Simulation summary

NbSi4C5 (I-4) / r²SCAN / volume of the unit cell (Z = 2) 222.5 Å³
NpOs2Si2 (I4/mmm) / DFT-LDA / volume of the unit cell 159.3 Å³ / number of atoms in the cell 10
CsHfI3 (P63/mmc) / GGA-PBEsol / volume of the unit cell 373.6 Å³ / number of formula units Z 2
Ta5Ge3N (P63/mcm) / r²SCAN / volume of the unit cell 268.7 Å³ / number of formula units Z 2
Ag4Sb3AsSe4 (Pm) / r²SCAN / volume of the unit cell 342.1 Å³ / number of atoms in the cell 12
Mg2RuSi2 (C2/m) / r²SCAN / volume of the unit cell (Z = 4) 335.4 Å³
Rh (Fm-3m) / SevenNet-0 (machine-learned potential) / volume of the unit cell (4 atoms) 57.03 Å³
YSeF (P4/nmm) / HSE / volume of the unit cell (6 atoms) 127.7 Å³ / volume per atom 21.29 Å³
LuZr2N3 (I4/mmm) / AM05 / volume of the unit cell (12 atoms) 145.2 Å³
α-ZrPt / SG4 / volume of the unit cell 149.2 Å³ / number of atoms in the cell 8
Mo3CuAl2 (P2/m) / PET-OMat-S (machine-learned potential) / volume of the unit cell 89.14 Å³ / number of atoms in the cell 6
Sc4HfN4 (Cm) / r²SCAN / volume of the unit cell (Z = 2) 230.8 Å³
Hg2ZnS3 (Cmc21) / r²SCAN / volume of the unit cell 566.9 Å³ / number of atoms in the cell 24 / volume per atom 23.62 Å³
ZnNb12Se16 (P-1) / r2SCAN+rVV10 / volume of the unit cell (Z = 1) 605.5 Å³ / volume per atom 20.88 Å³
Ca2Co3O8 (R-3m) / r²SCAN / volume of the unit cell (hexagonal axes, 39 atoms) 434.5 Å³
In3AlGa2P5As (P1) / PET-OMAD-S (machine-learned potential) / volume of the unit cell 554.3 Å³ / number of formula units Z 2